We ran r2SCAN with HSE06 band edges on Ge(Si) in beta-SiB3 (most favourable growth environment for this defect, position 8i, (x, y, z) = (0.23, 0.25, 0.56)) and found that its formation energy with Fermi level in mid gap is 0.06 eV.

We ran r2SCAN with HSE06 band edges on V(O) in BaAs2O6 (C2/c) (8f site at (0.18, 0.38, 0.04), most favorable growth conditions for the defect) (remark: further charges may be stable) and found that its formation energy with Fermi level in mid gap is 1.53 eV.

We ran r2SCAN with HSE06 band edges on Al(Zn) in NaZnPO4 (P2_1/c) (optimal growth conditions for forming the defect) and found that its formation energy with Fermi level in mid gap is -0.34 eV.

We ran r2SCAN+rVV10 with HSE06 band edges on O(Te) in InTe (R3m) (3a site at x = 0, y = 0, z = 0.28, growth conditions giving the lowest defect formation energy) and found that its formation energy with Fermi level in mid gap is 1.20 eV.

When interstitial Li in Na2CuH3 (Cmce) (in equilibrium with the phases into which the crystal would decompose) is calculated with r2SCAN with HSE06 band edges (remark: further charges may be stable), the formation energy with Fermi level in mid gap is 1.25 eV.

When interstitial Te in BaMgTe2 (Pnma) (in the growth that favours it most) is calculated with r2SCAN+rVV10 with HSE06 band edges (remark: further charges may be stable), the formation energy with Fermi level in mid gap is 1.15 eV.

When V(Cu) in Cu2Al2Te3S (C2) (optimal growth conditions for forming the defect) is calculated with r2SCAN+rVV10 with HSE06 band edges, the formation energy with Fermi level in mid gap is -0.11 eV.

When Ti(Si) in HfSiO4 (I4_1/amd) (optimal growth conditions for forming the defect) is calculated with r2SCAN with HSE06 band edges (remark: further charges may be stable), the formation energy with Fermi level in mid gap is 1.00 eV.

When Ge(Al) in Sr2AlGeP (P2_1/m) (optimal growth conditions for forming the defect) is calculated with r2SCAN+rVV10 with HSE06 band edges, the formation energy with Fermi level in mid gap is 0.88 eV.

We ran r2SCAN+rVV10 with HSE06 band edges on V(Te) in ZnBeTe2 (Pmn2_1) (2a site at x = 0, y = 0.86, z = 0.23, growth conditions giving the lowest defect formation energy) (remark: further charges may be stable) and found that its formation energy with Fermi level in mid gap is 2.66 eV.

We ran r2SCAN with HSE06 band edges on V(O) in La2Zr2O7 (C2/m) (2c position, (x, y, z) = (0, 0, 0.5), growth chemical potentials minimizing the defect's E_form) and found that its formation energy with Fermi level in mid gap is -0.48 eV.

We ran r2SCAN with HSE06 band edges on O(i) in corundum-type In2O3 (optimal growth conditions for forming the defect) and found that its formation energy with Fermi level in mid gap is 2.99 eV.